Simulation summary

CsLiPuBr₅ in C2/c by r²SCAN+U → quadrupole coupling size (Li) 0.025 MHz, highest NQR line (Li) 0.013 MHz
Li₃SmSb₂ in P3̄m1, C_Sb, in the growth limit that most favours this defect by r²SCAN with HSE06 band edges → formation energy with Fermi level at valence band top (charge 0) 1.74 eV, formation energy with Fermi level at valence band top (charge -1) 1.74 eV
Ca₃Al₂As₄ in Pnnm, for T = 600 K by r²SCAN → lattice thermal conductivity within one 100 nm grain (a) 1.0 W/(m K), lattice thermal conductivity within one 100 nm grain (b) 1.3 W/(m K), lattice thermal conductivity within one 100 nm grain (c) 2.7 W/(m K)
NiIr₂Cu in P4mm by r²SCAN → bulk modulus 250 GPa